Computed values

With HSE06, we obtain for Au2C in P63/mmc a conventional cell volume of 86.18 Å³ and a number of atoms in the cell of 6.
Calculations on cubic BaCl2 in Fm-3m with PET-OMAD-S (machine-learned potential) yield a cell volume of 380.6 Å³ and a number of formula units Z of 4.
With PET-OMat-S (machine-learned potential), we obtain for gold (Au) a cell volume (4 atoms) of 71.76 Å³.
Calculations on Si6SnC5 in #157 with PBEsol yield a cell volume V of 150.6 Å³, a number of atoms in the cell of 12 and a volume per atom of 12.55 Å³.
With PBE, we obtain for CuPtNiGa in #216 a unit cell volume of 211.8 Å³ and a number of atoms in the cell of 16.
With r2SCAN, we obtain for K2InI5 in #5 a cell volume V of 804.9 Å³ and a number of formula units Z of 2.
Calculations on Cd2Zn3S5 in #160 with Stillinger-Weber (force field) yield a conventional cell volume (hexagonal axes) of 650.1 Å³ and a number of formula units Z of 3.
With r2SCAN, we obtain for AlCr4Se8 in #216 a cell volume (Z = 4) of 1128 Å³.
Calculations on Na3Li2IO6 in #12 with r2SCAN yield a unit cell volume (24 atoms) of 279.1 Å³.
With r2SCAN, we obtain for MgPdGa in #107 a unit cell volume of 95.07 Å³, a number of formula units Z of 2 and a volume per atom of 15.84 Å³.
With r²SCAN+U, we obtain for CuAs2O6 in C2/m a volume of the conventional unit cell (Z = 2) of 178.6 Å³.
With MACE-MPA-0 (machine-learned potential), we obtain for SnAuAgIn in #119 a cell volume of 173.4 Å³ and a number of formula units Z of 2.
With PBEsol, we obtain for Ca2Ir3Pb in #166 a unit cell volume (hexagonal axes, Z = 3) of 349.4 Å³.
With r2SCAN, we obtain for InZr3N4 in #221 a volume of the conventional unit cell (Z = 1) of 98.88 Å³ and a volume per atom of 12.36 Å³.
Calculations on Fe2MnNi in R-3m with PBEsol (remark: doubtful) yield a cell volume V (hexagonal axes, 12 atoms) of 123.7 Å³ and a volume per atom of 10.31 Å³.
Calculations on Pb4At5I3 in #8 with r²SCAN+rVV10 yield a cell volume V (24 atoms) of 1051 Å³ and a volume per atom of 43.78 Å³.
Calculations on PbGe in I-4m2 with PBEsol yield a unit cell volume of 99.09 Å³ and a number of atoms in the cell of 4.
With r²SCAN+rVV10, we obtain for Sr2NbO3N in Cc a unit-cell volume of 415.0 Å³ and a number of atoms in the cell of 28.
Calculations on Hf3Mo4N7 in #12 with HSE06 yield a conventional cell volume (Z = 2) of 303.3 Å³ and a volume per atom of 10.83 Å³.
With r2SCAN, we obtain for Ga4BiSb3 in Pmn21 a volume of the conventional unit cell (16 atoms) of 473.3 Å³.
With PBEsol, we obtain for TaWN2 in #44 a cell volume (16 atoms) of 165.2 Å³ and a volume per atom of 10.33 Å³.
Calculations on lonsdaleite (carbon) in #194 with PBEsol yield a unit-cell volume (4 atoms) of 22.55 Å³.
Calculations on Mg2ZnNiO4 in Pm with rigid-ion Morse (force field) yield a unit cell volume of 95.16 Å³, a number of atoms in the cell of 8 and a volume per atom of 11.90 Å³.
With PBEsol, we obtain for CoNiSi4 in #59 a volume of the unit cell of 151.8 Å³ and a number of atoms in the cell of 12.
Calculations on MnFeAlO4 in #62 with PBE+U yield a conventional cell volume (28 atoms) of 314.2 Å³.
With r2SCAN, we obtain for RbTi5O8 in #6 a conventional cell volume (Z = 2) of 351.4 Å³ and a volume per atom of 12.55 Å³.
With PBEsol, we obtain for Hf3FeRh2 in P4/mmm a conventional cell volume (6 atoms) of 97.66 Å³.
Calculations on ordered Ge2.5Si0.5N4 in #166 with LDA yield a unit-cell volume (hexagonal axes, 42 atoms) of 397.2 Å³ and a volume per atom of 9.456 Å³.
Calculations on CaPt5P2 in #71 with r2SCAN yield a volume of the unit cell of 265.3 Å³ and a number of atoms in the cell of 16.
Calculations on Y2CdCu in #123 with HSE06 yield a volume of the unit cell of 96.53 Å³ and a number of atoms in the cell of 4.
Calculations on Ca3NPo in #221 with r²SCAN+rVV10 yield a unit cell volume of 117.6 Å³ and a number of atoms in the cell of 5.
With optB86b-vdW, we obtain for gupeiite (triiron silicide) a volume of the conventional unit cell of 172.7 Å³ and a number of atoms in the cell of 16.